Computed values

Crystal & Symmetry & Method & Remark & Result \\
\hline
Be2SiGePSbAs2 & P1 & PBEsol & - & volume of the conventional unit cell 317.2 Å³; number of formula units Z 2 \\
Al$_{3}$CoPtIr & P4mm & PBEsol & - & volume of the conventional unit cell (6 atoms) 78.22 Å³ \\
AlTa & P2$_{1}$/m & PBEsol & - & volume of the conventional unit cell 65.58 Å³; number of atoms in the cell 4; volume per atom 16.39 Å³ \\
In$_{4}$P$_{2}$AsSb & R3m & GFN1-xTB (tight binding) & - & volume of the conventional unit cell (hexagonal axes) 687.2 Å³; number of formula units Z 3 \\
Cu$_{4}$Ge$_{2}$SeS$_{5}$ & P1 & PBEsol & - & volume of the conventional unit cell 221.2 Å³; number of formula units Z 1 \\
ScAlN2 & R3m & r2SCAN+rVV10 & - & volume of the conventional unit cell (hexagonal axes) 148.8 Å³; number of atoms in the cell 12 \\
Nb$_{4}$C$_{5}$ & I4/m & PET-OMAD-S (machine-learned potential) & - & volume of the conventional unit cell (Z = 2) 211.9 Å³; volume per atom 11.77 Å³ \\
Ga$_{2}$AlCr$_{6}$C$_{3}$ & C2/m & r2SCAN & doubtful & volume of the conventional unit cell 277.8 Å³; number of atoms in the cell 24; volume per atom 11.58 Å³ \\
2H-TaS$_{2}$ & P6$_{3}$/mmc & rVV10 & - & volume of the conventional unit cell 118.4 Å³; number of atoms in the cell 6; volume per atom 19.74 Å³ \\
1144-type Fe$_{4}$CaRbAs$_{4}$ & - & PBE & - & volume of the conventional unit cell 194.8 Å³; number of formula units Z 1 \\
In$_{2}$TlKC$_{2}$ & P$\bar{6}$m2 & PBE & - & volume of the conventional unit cell 134.4 Å³; number of atoms in the cell 6 \\
TiKCl$_{3}$ & P6$_{3}$/mmc & TM & - & volume of the conventional unit cell 235.1 Å³; number of formula units Z 2; volume per atom 23.51 Å³ \\
Sn$_{3}$BaO$_{4}$ & P$\bar{6}$2c & HSE06 & - & volume of the conventional unit cell (Z = 2) 312.6 Å³ \\
NiEuAs$_{2}$ & Cmcm & r2SCAN & - & volume of the conventional unit cell 306.6 Å³; number of atoms in the cell 16 \\
Ba$_{8}$Ti$_{6}$O$_{21}$ & P4/nmm & r2SCAN+U+rVV10 & - & volume of the conventional unit cell (70 atoms) 951.3 Å³ \\
weberite-type NbPr$_{3}$O$_{7}$ & - & r2SCAN & - & volume of the conventional unit cell 644.6 Å³; number of atoms in the cell 44 \\
Ga$_{2}$Al$_{2}$ScN$_{5}$ & I$\bar{4}$m2 & r2SCAN & - & volume of the conventional unit cell 231.8 Å³; number of formula units Z 2 \\
Na3Ca2TaO6 & Fddd & r2SCAN+rVV10 & - & volume of the conventional unit cell 1204 Å³; number of atoms in the cell 96; volume per atom 12.55 Å³ \\
rock-salt SnTe & - & r2SCAN & - & volume of the conventional unit cell (Z = 4) 258.7 Å³ \\
CaCsBr$_{2}$Cl & Cmmm & PBEsol+D3(BJ) & - & volume of the conventional unit cell (20 atoms) 629.2 Å³; volume per atom 31.46 Å³ \\
Sn$_{2}$V$_{3}$ & R$\bar{3}$m & r2SCAN & - & volume of the conventional unit cell (hexagonal axes, 30 atoms) 556.8 Å³ \\
CuTi$_{2}$Ge & P4/mmm & HSE06 & - & volume of the conventional unit cell 59.04 Å³; number of atoms in the cell 4; volume per atom 14.76 Å³ \\
ZrSn$_{2}$Se$_{5}$Te & P3m1 & r2SCAN+rVV10 & - & volume of the conventional unit cell 244.7 Å³; number of formula units Z 1 \\
Tl$_{2}$Zn$_{3}$CrSe$_{4}$ & P$\bar{4}$m2 & rev-vdW-DF2 & - & volume of the conventional unit cell (Z = 1) 236.4 Å³ \\
CuPtBa$_{2}$ & Amm2 & PBEsol & - & volume of the conventional unit cell 232.3 Å³; number of atoms in the cell 8 \\
YCoAl2 & Cmcm & r2SCAN & - & volume of the conventional unit cell (16 atoms) 282.3 Å³ \\
RuY$_{2}$Li & Amm2 & r2SCAN+rVV10 & - & volume of the conventional unit cell (Z = 2) 173.7 Å³ \\
Pb$_{6}$PtNiSrBa & Amm2 & HSE06 & - & volume of the conventional unit cell 571.2 Å³; number of formula units Z 2; volume per atom 28.56 Å³ \\
MoCo$_{3}$Nb$_{2}$ & R$\bar{3}$m & r2SCAN+rVV10 & - & volume of the conventional unit cell (hexagonal axes) 242.3 Å³; number of atoms in the cell 18 \\
AlLaGe & I4$_{1}$md & PET-OMat-S (machine-learned potential) & - & volume of the conventional unit cell 284.0 Å³; number of atoms in the cell 12; volume per atom 23.67 Å³ \\
vacancy-ordered double perovskite Rb$_{2}$TeBr$_{6}$ & Fm$\bar{3}$m & r2SCAN & - & volume of the conventional unit cell 1283 Å³; number of formula units Z 4 \\
γ-CuI & F-43m & revPBE+D3 & - & volume of the conventional unit cell 209.3 Å³; number of atoms in the cell 8 \\